Within r2SCAN meta-GGA, Be3Sr3Sb2AsH3 in R3, No. 146 is found to have an electron band mass of 0.49 m0.
PuTl2I2Br4 in Immm, No. 71 was studied in r2SCAN+rVV10, where its electron band mass equals 15.00 m0.
Within mBJ, CdTlKSiS4 in I222, No. 23 (remark: doubtful) is found to have an electron band mass of 0.90 m0.
CoMnGaO4 (cobalt manganese gallium oxide) in P4122, No. 91 was studied in r2SCAN+U, where its electron band mass equals 1.90 m0.
BaCaAs2O7 in P-1 was studied in r2SCAN meta-GGA, where its electron band mass equals 0.52 m0.
Within r2SCAN+rVV10, C6H12FeN8O8 in P-1, No. 2 is found to have an electron band mass of 1.90 m0.
Within r2SCAN+rVV10, C12H11ClFeO in P21, No. 4 is found to have an electron band mass of 3.50 m0.
Within r2SCAN meta-GGA, PrGa3B4O12 in R32, No. 155 is found to have an electron band mass of 0.64 m0.
Within optPBE-vdW, CaTlInCl4 (calcium thallium indium chloride) in Cm, No. 8 is found to have an electron band mass of 0.67 m0.
Am2Cs5S4ICl8 in Immm, No. 71 was studied in r2SCAN+rVV10, where its electron band mass equals 49.00 m0.
Tl2PtU3O12 in R-3m was studied in r2SCAN meta-GGA, where its electron band mass equals 19.00 m0.
Within r2SCAN+D3(BJ), TaSe2H in R3m, No. 160 is found to have an electron band mass of 0.57 m0.
Within HSE06 hybrid DFT, LiRbH2BrCl3 in P1, No. 1 is found to have an electron band mass of 0.46 m0.
Within HSE06 hybrid DFT, AlGa3N2P2 in Cm, No. 8 is found to have an electron band mass of 0.20 m0.
Within r2SCAN+rVV10, CaCd2Cl6 (calcium cadmium chloride) in R3, No. 146 is found to have an electron band mass of 0.48 m0.
SiIBr2 in C2/m, No. 12 was studied in TASK (remark: doubtful), where its electron band mass equals 4.47 m0.
CsIn4Br5 (cesium indium bromide) in I4/m, No. 87 was studied in WC, where its electron band mass equals 0.59 m0.
Within PBEsol+D3(BJ), I2Br in C2 is found to have an electron band mass of 0.72 m0.
BeCd2Se3 (beryllium cadmium selenide) in P3m1, No. 156 was studied in DFT (PBEsol), where its electron band mass equals 0.10 m0.
Within r2SCAN meta-GGA, LiMgRhF6 (lithium magnesium rhodium fluoride) in P42nm, No. 102 is found to have an electron band mass of 3.10 m0.
Within rVV10, C6H16O4P2 in P-1 (at 2 GPa) is found to have an electron band mass of 1.02 m0.
zinc metasilicate in R3c, No. 161 was studied in r2SCAN meta-GGA, where its electron band mass equals 0.34 m0.
Within r2SCAN+rVV10, C4H4O2 in P21, No. 4 is found to have an electron band mass of 2.00 m0.
C10H6Cl2N2S2 in P-1, No. 2 was studied in HSE06+D3, where its electron band mass equals 1.04 m0.
Within EV93, NiPbCl6 (nickel lead chloride) in R-3, No. 148 is found to have an electron band mass of 0.85 m0.
LiTl3O2 (lithium thallium oxide) in C2/m, No. 12 was studied in r2SCAN+rVV10, where its electron band mass equals 0.40 m0.
Within r2SCAN+rVV10, Na2TmYTe4 (sodium thulium yttrium telluride) in P2/m, No. 10 is found to have an electron band mass of 0.49 m0.
Within r2SCAN+rVV10, SrIn2SnCl6 (strontium indium tin chloride) in R3, No. 146 is found to have an electron band mass of 1.70 m0.
Mo2RbO2F9 in P2/c, No. 13 was studied in r2SCAN+rVV10, where its electron band mass equals 26.00 m0.
Li2NpMo2O10 (lithium neptunium molybdenum oxide) in P-1, No. 2 was studied in r2SCAN meta-GGA, where its electron band mass equals 5.20 m0.
C14H10N4 in P-1, No. 2 was studied in r2SCAN+rVV10, where its electron band mass equals 1.30 m0.
C7H13NO2 in P-1 was studied in r2SCAN+rVV10, where its electron band mass equals 3.10 m0.